Calculated properties

SrRuP in P4/nmm; r2SCAN+rVV10; unit-cell volume (6 atoms): 144.2 Å³
Ru2CoNiAl4 in P4mm; r2SCAN+rVV10; volume of the conventional unit cell: 99.05 Å³; number of formula units Z: 1; volume per atom: 12.38 Å³
Ta2Ti2CN3 in P3m1; SCAN; volume of the conventional unit cell: 83.69 Å³; number of atoms in the cell: 8
VCrGaC in P-3m1; PET-OMat-S (machine-learned potential); conventional cell volume: 92.79 Å³; number of atoms in the cell: 8
AlInSi2S6 in P312; rev-vdW-DF2; unit cell volume (10 atoms): 207.0 Å³; volume per atom: 20.70 Å³
Cs2Te3 in Cmc21; MACE-MPA-0 (machine-learned potential); conventional cell volume: 991.1 Å³; number of atoms in the cell: 20
BaCoWO6 in C2; r2SCAN+U; cell volume V (18 atoms): 256.9 Å³; volume per atom: 14.27 Å³
LaTaO4 in P2/c; PBEsol; volume of the conventional unit cell (12 atoms): 162.7 Å³
Cs4NaCe3Te8 in R-3m; r2SCAN+rVV10; volume of the conventional unit cell (hexagonal axes, Z = 3): 1962 Å³; volume per atom: 40.87 Å³
Zn2SSe in P-4m2; PET-OMat-S (machine-learned potential); unit cell volume: 87.49 Å³; number of formula units Z: 1
CoCu2Al4 in C2/m; PBEsol; unit cell volume (Z = 2): 185.3 Å³; volume per atom: 13.23 Å³
Cu3ZnAl2 in Imma; PBEsol; unit cell volume: 305.3 Å³; number of formula units Z: 4
Ti3MoSi2C6 in C2; r2SCAN; volume of the unit cell (Z = 2): 291.5 Å³
In3PAs2 in P3m1; r2SCAN; unit cell volume (Z = 1): 165.3 Å³
CuGaTe2 in P-42c; r2SCAN+rVV10; unit cell volume (16 atoms): 430.4 Å³
Nd2GaTe in Cmcm; r2SCAN; unit cell volume (Z = 4): 470.6 Å³
CdSiBr6 in R-3; r2SCAN+rVV10; unit cell volume (hexagonal axes, 24 atoms): 634.4 Å³
xenotime YbPO4; BLYP; unit-cell volume (24 atoms): 298.6 Å³
CsNbO3 in R3m; MS-PBEl; cell volume V (hexagonal axes, 15 atoms): 244.9 Å³
wurtzite AlAs in P63mc; PET-OMAD-S (machine-learned potential); cell volume V (4 atoms): 91.57 Å³
Pb6C5Ge in P3m1; rev-vdW-DF2; unit cell volume (Z = 1): 251.2 Å³; volume per atom: 20.93 Å³
K2TeCl4I2 in I4/mmm; SevenNet-l3i5 (machine-learned potential); cell volume (18 atoms): 647.3 Å³; volume per atom: 35.96 Å³
Sn2Cd2SeTe3 in I4/mmm; PBEsol; unit cell volume: 440.9 Å³; number of formula units Z: 2
Ag3AsO4 in R3c; r2SCAN; unit cell volume (hexagonal axes): 695.8 Å³; number of formula units Z: 6